## BaCaHfSnO₆ (space group I4̄, #82)
r2SCAN+D3(BJ)-ATM results
conventional cell volume (20 atoms): 269.0 Å³